Mg3Y6Cu2Ni [Cmmm] by DFT (PBEsol) (remark: without LO-TO splitting) -> highest optical phonon frequency at Γ 222 cm^-1